First-principles data

[BLYP] MoCuAl in Fmmm: cell volume V = 363.8 Å³, number of formula units Z = 8
[SevenNet-l3i5 (machine-learned potential)] Zn₂SeTe in Pmn2₁: cell volume V = 212.7 Å³, number of formula units Z = 2